First-principles data

Crystal & Symmetry & Case & Theory & Result \\
\hline
CaMn2As2 & P-3m1, no. 164 & double counting: following, kelvin: 600 & r2SCAN+DMFT at 600 K, paramagnetic & energy gap from paramagnetic DMFT 1.4 eV; maximum persistent local moment μ_loc (one Cartesian component, paramagnetic DMFT) 4.60 Bohr magnetons; highest DMFT-calculated instantaneous local moment along the quantization axis 4.65 Bohr magnetons \\
clathrate-I Ba4Au3Si20 & - & (110) surface plane, BaAu-terminated, with Si beneath and, on the other side, Si-terminated, with 2 Si beneath & r2SCAN & avg. surface energy γ_s 0.94 J/m2; mean tensile surface stress averaged over in-plane directions -0.1 N/m \\
LaYO3 & Ibca & (111) surface, ending in 2 O over O, from the bulk band edges & r2SCAN & E_vac − E_CBM 1.29 eV \\
Hf5ZrO3 & P31m, no. 157 & - & r2SCAN & D(E) averaged from about 0.2 eV below to about 0.2 eV above E_F 0.229 states/eV per atom \\